1. Y4CP (space group C2/c): r²SCAN+rVV10 volume of the conventional unit cell 602.2 Å³, number of formula units Z 4
2. SrLaKSSe2 (space group Cmcm): r2SCAN volume of the conventional unit cell 1468 Å³, number of atoms in the cell 24
3. CaCuPt2O6 (space group Cmmm): r²SCAN+U volume of the conventional unit cell 231.4 Å³, number of formula units Z 2
4. In2Ga2Al2Sb5As (space group P1): PBEsol volume of the conventional unit cell 353.5 Å³, number of atoms in the cell 12
5. Ag2MnSnS4 (space group I-4): PET-OMat-S (machine-learned potential) volume of the conventional unit cell 382.4 Å³, number of atoms in the cell 16
6. Mg6ZnMnO8 (space group P4/mmm): HSE06 volume of the conventional unit cell (Z = 1) 153.3 Å³
7. Cd3Ag (space group Cmmm): SOGGA volume of the conventional unit cell 151.5 Å³, number of atoms in the cell 8
8. TlNb2O5 (space group Pnma): r2SCAN volume of the conventional unit cell (32 atoms) 488.3 Å³
9. CaPd4In2 (space group P4_2/mnm): r2SCAN volume of the conventional unit cell (Z = 2) 270.9 Å³, volume per atom 19.35 Å³
10. Fr2NaTlF6 (space group Fm-3m): r²SCAN+D4+SOC volume of the conventional unit cell (40 atoms) 746.1 Å³
11. CaCd2Zn5O8 (space group P3m1): SevenNet-0 (machine-learned potential) volume of the conventional unit cell (Z = 1) 226.7 Å³
12. ThCu4Hg (space group F-43m): r2SCAN volume of the conventional unit cell (24 atoms) 388.3 Å³, volume per atom 16.18 Å³
13. CoRhAl2 (space group Fm-3m): r2SCAN volume of the conventional unit cell (Z = 4) 199.2 Å³, volume per atom 12.45 Å³
14. ScIn2GaN4 (space group Cmmm): CHGNet 0.3.0+D3(BJ) (machine-learned potential) volume of the conventional unit cell 372.2 Å³, number of formula units Z 4
15. Zr5Cu4Al (space group P4/mmm): r2SCAN volume of the conventional unit cell (Z = 1) 177.1 Å³, volume per atom 17.71 Å³
16. BaSr2SiO5 (space group Fmmm): PBEsol volume of the conventional unit cell (Z = 8) 1069 Å³, volume per atom 14.85 Å³